Simulation summary

| Crystal | Symmetry | Functional | Result |
|---|---|---|---|
| NbWSe₄ | No. 187 | PBE+D3(BJ) | unit cell volume (6 atoms) 121.9 Å³; volume per atom 20.31 Å³ |
| AuAlSeS | No. 8 | HISS | volume of the conventional unit cell 500.7 Å³; number of atoms in the cell 24 |
| AuIn2Sn2Sb | R3m | PBEsol | cell volume (hexagonal axes, 18 atoms) 485.0 Å³ |
| TaNbN₂ | No. 51 | HSEsol+SOC | unit cell volume 82.35 Å³; number of formula units Z 2 |
| TaNb₂N₃ | No. 187 | PBEsol | volume of the unit cell (Z = 1) 63.89 Å³; volume per atom 10.65 Å³ |
| TiTa₃W₄ | No. 229 | r2SCAN | cell volume 265.4 Å³; number of atoms in the cell 16; volume per atom 16.59 Å³ |
| Nb₃Mo₅ | No. 229 | PBEsol | unit cell volume 256.5 Å³; number of formula units Z 2 |
| Nb₃V₃Ir₂ | No. 155 | PBEsol | unit cell volume (hexagonal axes, Z = 3) 360.5 Å³ |
| VAl₄ | No. 229 | LDA | unit-cell volume 190.3 Å³; number of atoms in the cell 10; volume per atom 19.03 Å³ |
| CdAg₃ | No. 187 | rSCAN | unit cell volume (4 atoms) 72.17 Å³ |
| VP | No. 63 | TM | unit-cell volume 99.44 Å³; number of atoms in the cell 8 |
| BaHfH₆ | No. 12 | PET-MAD-S 1.6 (machine-learned potential) | cell volume 161.9 Å³; number of atoms in the cell 16 |
| RuPd2Pt6 | Immm | r2SCAN | volume of the conventional unit cell 270.8 Å³; number of atoms in the cell 18; volume per atom 15.04 Å³ |
| CrFe₃S₆ | No. 148 | PBEsol | unit cell volume (hexagonal axes, 30 atoms) 420.3 Å³ |
| EuZn7Ni8(CN)32 | P-42m | r2SCAN | conventional cell volume (80 atoms) 1462 Å³ |
| ordered PbS₀.₂₅Se₀.₅Te₀.₂₅ | No. 99 | r2SCAN | unit cell volume (8 atoms) 245.1 Å³ |